formula & space group & case & theory & remark & result \\
\hline
Fm-3m Pd(111) on I-42d CuAlTe2(110) & - & - & r2SCAN+rVV10 & this method failed a lab check: work of separation & ideal work of separation (W_sep) 2.12 J/m2 \\
Ar & Pm-3n & pressurized to 1.5 GPa & vdW-DF2 & doubtful: the pseudopotential, basis or grid may have caused an error & lowest zone-center optical phonon frequency (negative if imaginary) -62.05 cm^-1 \\
Ta4CoAs & P4/mcc & - & DFT (r2SCAN) & - & Fermi-level density of states g(EF) in the presence of SOC 0.39 per eV per atom \\
beta-Cs2SO4 & - & - & PBE0 & - & theoretical band gap Eg 7.60 eV \\
Pnma Co2Si(001) on Fm-3m PbSe(110), fit 2 & - & - & r2SCAN+rVV10 & - & d_min (film–substrate) 2.23 angstrom; interface dipole potential step ΔV 0.587 eV \\
Rb2Sc2As2O & I4/mmm & - & r2SCAN+rVV10 & - & 4p orbital population per Rb atom (occupied states) 6.0; centroid of the occupied Rb 4p PDOS (E_VBM = 0) -11.82 eV; 3d orbital population per Sc atom (occupied states) 1.5; centroid of the occupied Sc 3d PDOS (E_VBM = 0) -2.63 eV; 4s orbital population per As atom (occupied states) 1.7; centroid of the occupied As 4s PDOS (E_VBM = 0) -9.58 eV \\
single-layer SnO/Tl(0001) & - & - & r2SCAN+rVV10 & - & unrelaxed work of adhesion 0.379 J/m2; interfacial spacing 3.15 angstrom; work function Φ of the contact 3.62 eV \\
La6PtTe2 & P-62m & - & r2SCAN+rVV10 & - & fractional change in magnetic moment per fractional change in volume 8.94; bulk modulus 47.5 GPa \\
W3MoS5Se3 & P3m1 & +1.6% [11-20] uniaxial strain, lateral dimensions fixed & CHGNet 0.3.0+D3(BJ) (machine-learned potential) & - & lowest zone-center optical phonon frequency (negative if imaginary) 11.83 cm^-1 \\
LaMgSb2 & P4/nmm & - & r2SCAN+rVV10 & - & saturation magnetic polarisation Js 0.041 T; spin polarisation at the Fermi level 37 % \\
LiCrV(PO4)2(OH)2 & P1 & - & r2SCAN+U & - & ΔHf -2.29 eV/atom \\
BaCaBeSb2 & Cmc2_1 & +1.6% (100) biaxial strain & PET-OMat-S (machine-learned potential) & - & lowest zone-center optical phonon frequency (negative if imaginary) 51.23 cm^-1 \\
CuMgScSe3 & Cmcm & - & hybrid DFT (HSE06) & - & theoretical band gap Eg 1.48 eV \\
Hf2Ti2C3 & C2/m & - & DFT (r2SCAN) & - & density ρ 9.03 g/cc; formation energy with respect to competing phases 65 meV per atom; cohesive energy per atom 7.33 eV/atom; D(EF) 0.33 per eV per atom \\
Y2Te5O13 & P-1 & - & r2SCAN+rVV10 & - & rms displacement of Y along the a axis at 298 K 0.071 angstrom; b-axis RMS displacement of Y at 298 K 0.087 angstrom; rms displacement of Y along c at 298 K 0.084 angstrom; rms displacement of Te along the a axis at 298 K 0.085 angstrom; b-axis RMS displacement of Te at 298 K 0.082 angstrom; rms displacement of Te along c at 298 K 0.085 angstrom \\
Co2ZnGe2 & P-3m1 & - & HSEsol & - & lowest zone-center optical phonon frequency (negative if imaginary) 146.2 cm^-1 \\